Calculations on fluorine replacing oxygen (F_{O}) in alpha-PbO2-type germanium dioxide with DD-RSH-CAM yield a (1+/0) level relative to the valence band maximum of 5.23 eV and a (1+/0) level's depth below the conduction band minimum of 0.02 eV.

With r²SCAN+rVV10 with HSE06 band edges, we obtain for a phosphorus vacancy (V_{P}) in zinc phosphorus trisulfide (space group C2/m, no. 12) a (1+/0) level relative to the valence band maximum of 1.73 eV, a (1+/0) level's depth below the conduction band minimum of 1.45 eV, a (0/1-) level relative to the valence band maximum of 1.93 eV, a (0/1-) level's depth below the conduction band minimum of 1.25 eV, a (1-/3-) level relative to the valence band maximum of 1.99 eV and a (1-/3-) level's depth below the conduction band minimum of 1.19 eV.

Calculations on Ge on P's site in beta-ZnP2 (space group P21/c) (site 4e at 0.08 0.74 0.89) with HSE06 yield a (1+/0) level relative to the valence band maximum of 0.36 eV, a (1+/0) level's depth below the conduction band minimum of 1.07 eV, a (0/1-) level relative to the valence band maximum of 0.95 eV and a (0/1-) level's depth below the conduction band minimum of 0.48 eV.

With r²SCAN+rVV10 with HSE06 band edges, we obtain for a tellurium self-interstitial (Teᵢ) in ordered GeTe₀.₅Se₀.₅ (space group Pm, no. 6) (remark: further charges may be stable) a (0/2-) level relative to the valence band maximum of 0.18 eV and a (0/2-) level's depth below the conduction band minimum of 0.02 eV.

With HSE06, we obtain for fluorine replacing selenium (F_{Se}) in InSbSe (space group Pm, no. 6) (site multiplicity 1, Wyckoff letter b, coordinates 0.08, 0.5, 0.81) a (1+/1-) level relative to the valence band maximum of 0.98 eV and a (1+/1-) level's depth below the conduction band minimum of 0.38 eV.

With r²SCAN+rVV10 with HSE06 band edges, we obtain for cobalt replacing germanium (Co_{Ge}) in beta-germanium disulfide (space group P2₁/c, no. 14) (at (0.33, 0.15, 0.72) on a 4e lattice site) a (1+/0) level relative to the valence band maximum of 0.49 eV, a (1+/0) level's depth below the conduction band minimum of 2.98 eV, a (0/1-) level relative to the valence band maximum of 1.40 eV, a (0/1-) level's depth below the conduction band minimum of 2.07 eV, a (1-/2-) level relative to the valence band maximum of 2.58 eV and a (1-/2-) level's depth below the conduction band minimum of 0.89 eV.

Calculations on a sulfur vacancy (V_{S}) in wurtzite-stannite Cu₂HgGeS₄ (space group Pmn2₁, no. 31) (at (0, 0.34, 0.09), Wyckoff 2a) with DD-RSH-CAM yield a (0/1-) level relative to the valence band maximum of 1.56 eV and a (0/1-) level's depth below the conduction band minimum of 0.03 eV.

With HSE06, we obtain for manganese at an interstitial site (Mnᵢ) in cubic yttrium oxide a (3+/2+) level relative to the valence band maximum of 1.45 eV, a (3+/2+) level's depth below the conduction band minimum of 4.20 eV, a (2+/1+) level relative to the valence band maximum of 4.31 eV and a (2+/1+) level's depth below the conduction band minimum of 1.34 eV.

Calculations on a selenium-on-sulfur antisite (Se_{S}) in ordered SiSe₀.₅S₁.₅ (space group Cm, no. 8) (at (0.62, 0, 0.32), Wyckoff 2a) with r²SCAN+rVV10 with HSE06 band edges yield a (1+/0) level relative to the valence band maximum of 0.19 eV and a (1+/0) level's depth below the conduction band minimum of 3.30 eV.

With r²SCAN+rVV10 with HSE06 band edges, we obtain for lanthanum replacing barium (La_{Ba}) in Ba₁₃Sn₈Si₆As₂₂ (space group I-42m, no. 121) (16j site at (0.13, 0.37, 0.58)) (remark: further charges may be stable) a (1+/1-) level relative to the valence band maximum of 1.03 eV and a (1+/1-) level's depth below the conduction band minimum of 0.14 eV.

With HSE06, we obtain for a praseodymium self-interstitial (Prᵢ) in praseodymium borate (space group Pnma, no. 62) (remark: 4f levels left out) a (2-/3-) level relative to the valence band maximum of 5.90 eV and a (2-/3-) level's depth below the conduction band minimum of 0.44 eV.

Calculations on a sulfur self-interstitial (Sᵢ) in tin disulfide (space group Fd-3m, no. 227) with r²SCAN with HSE06 band edges (remark: further charges may be stable) yield a (1+/0) level relative to the valence band maximum of 0.93 eV and a (1+/0) level's depth below the conduction band minimum of 1.15 eV.

With r²SCAN with HSE06 band edges, we obtain for neodymium replacing calcium (Nd_{Ca}) in podlesnoite (BaCa₂(CO₃)₂F₂) (remark: 4f levels left out) a (1+/1-) level relative to the valence band maximum of 4.69 eV and a (1+/1-) level's depth below the conduction band minimum of 2.08 eV.

Calculations on a phosphorus self-interstitial (Pᵢ) in defect zinc-blende Si₃P₄ with r²SCAN with HSE06 band edges (remark: further charges may be stable) yield a (3+/2+) level relative to the valence band maximum of 0.57 eV, a (3+/2+) level's depth below the conduction band minimum of 0.45 eV, a (2+/1+) level relative to the valence band maximum of 0.61 eV, a (2+/1+) level's depth below the conduction band minimum of 0.41 eV, a (1+/1-) level relative to the valence band maximum of 0.93 eV and a (1+/1-) level's depth below the conduction band minimum of 0.09 eV.

Calculations on Sb vacancy in ZrRhSb (space group F-43m) with HSE06 yield a (1+/0) level relative to the valence band maximum of 0.70 eV, a (1+/0) level's depth below the conduction band minimum of 0.84 eV, a (0/1-) level relative to the valence band maximum of 0.82 eV, a (0/1-) level's depth below the conduction band minimum of 0.71 eV, a (1-/2-) level relative to the valence band maximum of 0.98 eV and a (1-/2-) level's depth below the conduction band minimum of 0.56 eV.

With DD-RSH-CAM, we obtain for Te vacancy in Sr2TeF2 (space group I4/mmm) (remark: further charges may be stable) a (2+/1+) level relative to the valence band maximum of 2.07 eV, a (2+/1+) level's depth below the conduction band minimum of 1.82 eV, a (1+/0) level relative to the valence band maximum of 2.74 eV and a (1+/0) level's depth below the conduction band minimum of 1.14 eV.

Calculations on an oxygen vacancy (V_{O}) in Hf₃O₃N₂ (space group Cm, no. 8) (at (0.91, 0, 0.82), Wyckoff 2a) with r²SCAN with HSE06 band edges yield a (2+/1+) level relative to the valence band maximum of 2.06 eV, a (2+/1+) level's depth below the conduction band minimum of 2.48 eV, a (0/1-) level relative to the valence band maximum of 3.95 eV, a (0/1-) level's depth below the conduction band minimum of 0.60 eV and a (1-/2-) level relative to the valence band maximum of 4.26 eV.

Calculations on Ca vacancy in CaSn(BO3)2 (space group R-3) with r²SCAN with HSE06 band edges yield a (1-/2-) level relative to the valence band maximum of 2.13 eV and a (1-/2-) level's depth below the conduction band minimum of 3.75 eV.

With DD-RSH-CAM, we obtain for silicon replacing aluminum (Si_{Al}) in InAl₂As₃ (space group Cc, no. 9) (at (0.0, 0.42, 1), Wyckoff 4a) (remark: further charges may be stable) a (1+/1-) level relative to the valence band maximum of 2.16 eV and a (1+/1-) level's depth below the conduction band minimum of 0.01 eV.

Calculations on nickel replacing tin (Ni_{Sn}) in NASICON-type RbSn₂(PO₄)₃ (6c site (0, 0, 0.15)) with DD-RSH-CAM yield a (1-/2-) level relative to the valence band maximum of 3.93 eV, a (1-/2-) level's depth below the conduction band minimum of 4.39 eV, a (2-/4-) level relative to the valence band maximum of 7.88 eV and a (2-/4-) level's depth below the conduction band minimum of 0.43 eV.

Calculations on interstitial H in SrBiO3 (space group P21/c) with r²SCAN with HSE06 band edges (remark: further charges may be stable) yield a (1+/1-) level relative to the valence band maximum of 0.85 eV and a (1+/1-) level's depth below the conduction band minimum of 0.34 eV.

Calculations on a selenium vacancy (V_{Se}) in YSc₂In₃Se₆ (space group C2/m, no. 12) (lattice site 4i, frac. coords [0.28, 0, 0.8]) with r²SCAN+rVV10 with HSE06 band edges (remark: further charges may be stable) yield a (1+/0) level relative to the valence band maximum of 0.06 eV and a (1+/0) level's depth below the conduction band minimum of 0.67 eV.

With r²SCAN with HSE06 band edges, we obtain for lithium replacing mercury (Li_{Hg}) in defect chalcopyrite HgAl₂Se₄ (space group I-4, no. 82) (remark: further charges may be stable) a (0/1-) level relative to the valence band maximum of 0.69 eV and a (0/1-) level's depth below the conduction band minimum of 1.72 eV.

With HSE06, we obtain for a selenium vacancy (V_{Se}) in Hg₂CdTe₂Se (space group Cmc2₁, no. 36) (remark: further charges may be stable) a (2+/1+) level relative to the valence band maximum of 0.47 eV, a (2+/1+) level's depth below the conduction band minimum of 0.01 eV, a (1+/0) level relative to the valence band maximum of 0.48 eV and a (1+/0) level's depth below the conduction band minimum of 0.00 eV.